Calculations on La$_2$NiPdGe$_2$ (space group P-6m2) with r²SCAN yield a nearest neighbours (Ni–Ge) of 2.45 Å, a nearest neighbours (Pd–Ge) of 2.45 Å and a nearest neighbours (La–Ni) of 3.22 Å.

Calculations on BiMoN$_3$ (space group Cmcm) with SevenNet-l3i5 (machine-learned potential) (remark: without LO-TO splitting) yield a highest zone-center phonon frequency of 798 cm-1.

Calculations on a CeZn$_3$(001) slab (space group Pnma) (outermost layer Ce, subsurface Zn) with r²SCAN yield an outer atoms move out from slab middle (Ce) of 0.03 Å.

Calculations on hafnium aluminum zirconium silicon oxide glass (Al/(Hf+Al+Zr+Si) = 0.2, Zr/(Hf+Al+Zr+Si) = 0.14, Si/(Hf+Al+Zr+Si) = 0.06) with r2SCAN+rVV10 (remark: a learned potential made the glass) yield a harmonic heat capacity (500 K) of 0.403 J/(g K) and a harmonic heat capacity (600 K) of 0.418 J/(g K).

With r²SCAN, we obtain for the (11-20) surface of CsScMnBr6 (space group P312) (6.8 Å film) a net magnetic moment of 0.56 μB/atom.

Calculations on Ca3As2F (space group C2/c) with r²SCAN yield a mean electron effective mass of 1.30 m_e.

With PBEsol, we obtain for Er$_2$CF$_2$ (space group P-3m1) a largest spin moment on one atom of 2.729 μB.

Calculations on Bi$_3$AlO$_6$ (space group R3) (at 9 GPa) with r²SCAN yield a mean electron effective mass of 1.04 m_e.

With r²SCAN, we obtain for Sm$_2$SCl$_4$ (space group C2/c) an elastic constant (C11) of 71.1 GPa, an elastic constant (C12) of 35.4 GPa, an elastic constant (C13) of 42.8 GPa, an elastic constant (C22) of 75.2 GPa, an elastic constant (C23) of 46.0 GPa and an elastic constant (C33) of 92.8 GPa.

With r²SCAN, we obtain for Mg$_2$MnIn$_3$S$_8$ (space group C2/m) (at 300 K) a lattice thermal conductivity (a) of 3.9 W/(m K), a lattice thermal conductivity (b) of 4.8 W/(m K) and a lattice thermal conductivity (c) of 4.1 W/(m K).

With r2SCAN+U, we obtain for ScVF$_6$ (space group Fm-3m) a density of 2.83 g/cm³.

With r²SCAN, we obtain for CaMgOS (space group Pca2$_1$) an elastic constant (C44) of 39.8 GPa, an elastic constant (C55) of 34.6 GPa and an elastic constant (C66) of 38.7 GPa.